Calculated properties

crystal & space group & case & method & remark & result & experiment \\
\hline
Cr$_2$MnTe$_4$ & P-1 & - & DFT (PBEsol) & - & density 6.968 g/cm³; mean distance to the nearest neighbour 2.698 Å; lattice constant a 3.954 Å; lattice constant b 6.811 Å; lattice constant c 7.082 Å; mean distance from the Te site to its first shell of neighbours 2.729 Å & - \\
Ta$_3$SnTe$_6$ & P6$_3$/mcm & - & r2SCAN+rVV10 & - & permittivity at 633 nm (ε1) 11; permittivity at 633 nm (ε2) 10 & - \\
Pt$_3$CdO$_6$ & Cmmm & - & r2SCAN+U & - & density 11.23 g/cm³ & - \\
GaHgS$_2$ & I4/mcm & - & r2SCAN meta-GGA & - & energy of formation -0.49 eV/atom & - \\
Ti$_3$O$_3$N$_2$ & Cm & - & HSE06 hybrid DFT & - & electronic permittivity 6.90; refractive index 2.63; birefringence 0.376; reflectance below the gap 0.201; electronic polarisability 14.4 Å³ per formula unit & - \\
Sn$_3$NaK$_3$Se$_8$ & P4/nbm & geometry: r2SCAN-rVV10 & G0W0 and the Bethe-Salpeter equation, for the lowest exciton, which may be dark or indirect & - & computed optical gap 2.66 eV & Sn3NaK3Se8 (tetragonal): band gap 2.2 eV \\
trigonal ZrS$_2$(0001) covered by orthorhombic Na$_2$PtO$_2$(010) & - & - & r2SCAN+rVV10 & - & work of separation 0.701 J/m²; shortest distance across 2.84 Å; interface dipole -1.83 eV & - \\
CaCuScTe3 & P21/m & holes & r2SCAN+SOC & The undoped crystal's own electrons and holes change the coefficient by 10 μV/K or more up to 10¹⁹ per cm³ at 600 K and up to 10²⁰ at 900 K, and the second set's often at heavier doping and lower temperature too. Those values, of which some even have their sign reversed, hang on the gap, and on giving electrons and holes the same relaxation time. r2SCAN usually makes a gap too narrow. HSE06 gives these bands a gap of 0.70 eV & highest power factor over relaxation time (300 K) 4.6 ×10¹⁰ W/(m K² s); highest power factor over relaxation time (600 K) 13 ×10¹⁰ W/(m K² s); highest power factor over relaxation time (900 K) 21 ×10¹⁰ W/(m K² s) & - \\
TaRuPd2 & P4/mmm & - & r2SCAN meta-GGA & - & mean interband ε2 from 800 to 2500 nm 33 & - \\
α-SrUO$_4$(01-12) covered by tetragonal Bi$_2$O$_2$Se(101) & - & - & r2SCAN+rVV10 & - & work of separation 0.54 J/m²; shortest distance across 2.44 Å; interface dipole 0.13 eV & - \\
lanthanum oxycyanamide (La$_2$O$_2$(CN$_2$)) & P-3m1 & - & r2SCAN meta-GGA & - & energy above hull 0.0 meV/atom; cohesive energy 6.72 eV/atom; density 4.99 g/cm³ & - \\
tetragonal BaTe$_2$(101) covered by tetragonal Bi$_2$OS$_2$(001) & - & - & r2SCAN+rVV10 & - & work of separation 0.427 J/m²; shortest distance across 3.23 Å; interface dipole 0.471 eV & - \\
ZnSc$_3$O (110) surface & Pm-3m & outermost layer half a plane of Sc, subsurface ScZnO & r2SCAN meta-GGA & - & work function 2.79 eV & - \\
HfAl$_2$MgO$_6$ & R3 & - & SevenNet-l3i5 (machine-learned potential) & - & lowest optical phonon at the zone centre (negative if imaginary) 189.2 cm⁻¹ & - \\
BiLaO$_3$ & R-3 & - & r2SCAN shifted to the HSE06 gap & - & onset of direct absorption at 1 per μm 4.41 eV; computed onset above band gap 0.32 eV; onset of direct absorption at 10 per μm 4.85 eV; direct absorption at 589 nm 0.00 per μm; efficiency of an ideal solar cell 0.5 μm thick by direct absorption 0.0 % & - \\
hexagonal praseodymium trihydroxide & - & - & r2SCAN meta-GGA & - & energy of formation -2.06 eV/atom & formation enthalpy -1441 kJ/mol (hexagonal) \\
CsSbP$_2$O$_8$ & P-3 & - & r2SCAN meta-GGA & without LO-TO splitting & top optical phonon 1279 cm-1 & - \\
Cd$_2$SeS & P-4m2 & selenium self-interstitial (Se$_{\mathrm{i}}$) & HSE06 hybrid DFT & - & transition level above valence band (+2/+1) 0.30 eV; transition level below conduction band (+2/+1) 1.46 eV; transition level above valence band (+1/0) 0.50 eV; transition level below conduction band (+1/0) 1.26 eV & - \\
Np$_3$KO$_9$ & Pm & - & r2SCAN meta-GGA & - & volume 17.8 Å³/atom & - \\
cupric iodate (Cu(IO$_3$)$_2$) & P2$_1$ & - & r2SCAN+U with the gap of HSE06, with independent particles & - & film's extinction coefficient k at 193 nm 1.00; film's refractive index n at 193 nm 2.40 & - \\
ordered Ba$_{0.5}$Sr$_{0.5}$FeN$_3$ & Fm-3m & - & r2SCAN meta-GGA & doubtful & longitudinal speed of sound in a polycrystal 6.381 km/s; transverse speed of sound in a polycrystal 3.683 km/s; elastic Debye temperature 527.5 K & - \\
Mg2MnO3 & Immm & - & r2SCAN+U & - & mean Bader charge (Mg) 1.75 e; mean Bader charge (Mn) 1.47 e; mean Bader charge (O) -1.65 e & - \\
half-Heusler FeTaSb & - & n-type carriers & HSE06+SOC & - & Seebeck coefficient at 300 K (doping 1e+18 per cm³) -472 μV/K; Seebeck coefficient at 300 K (doping 1e+19 per cm³) -277 μV/K; Seebeck coefficient at 300 K (doping 1e+20 per cm³) -108 μV/K; Seebeck coefficient at 300 K (doping 1e+21 per cm³) -31 μV/K & - \\
Ni$_3$Pt$_2$Mo$_3$Mn$_2$ & P4/mmm & biaxial ε$_∥$ = -2%, (110) plane & r2SCAN meta-GGA & doubtful & density of states within about 0.2 eV of the Fermi level 0.746 states/eV per atom; spin polarisation near the Fermi level -5.23 %; largest spin moment on one atom 3.865 μB; mean in-plane stress, positive in tension -6.061 GPa & - \\
ScZr6Co2 & Immm & - & r2SCAN meta-GGA & - & mean interband ε2 from 800 to 2500 nm 51 & - \\
AuAg$_2$Sr & Cmcm & - & r2SCAN meta-GGA & - & plasma frequency 4.40 eV; rms Fermi velocity 7.65 ×10⁵ m/s; resistivity times mean free path 20.5 ×10⁻¹⁶ Ω m²; lowest plasma frequency 3.26 eV; highest plasma frequency 5.25 eV; resistivity times mean free path along best axis 15.6 ×10⁻¹⁶ Ω m² & - \\
Sn$_2$SeS & Pmn2$_1$ & 300 K & r2SCAN+rVV10 & - & median speed (heat carriers along the best direction) 1.3 km/s; median lifetime (heat carriers along the best direction) 7.8 ps & - \\
lanthanum tetraphosphate (La$_2$P$_4$O$_{13}$) & C2/c & 300 K & r2SCAN meta-GGA & - & median speed (heat carriers) 2.8 km/s; median lifetime (heat carriers) 8.5 ps & - \\
α-BaCu$_2$S$_2$(100) covered by cubic ErNiSb(110) & - & - & r2SCAN+rVV10 & - & work of separation 1.84 J/m²; shortest distance across 2.34 Å; interface dipole -0.768 eV & - \\
Sb$_4$Ta$_2$O$_{11}$ & P-1 & - & r2SCAN meta-GGA & - & computed band gap 3.06 eV & - \\
VMn$_3$Ag$_3$S$_8$ & R-3m & - & r2SCAN meta-GGA & - & electrons per atom (filled shells, S 3p) 4.8; band centre from the Fermi level (filled shells, S 3p) -3.53 eV & - \\
AgBi2RuO6 & R3 & - & r2SCAN meta-GGA & - & shear modulus 14.6 GPa; Young's modulus 41.6 GPa; Poisson ratio 0.42; density 8.57 g/cm³; hydrostatic bulk modulus 69.9 GPa; universal anisotropy index 8.0 & - \\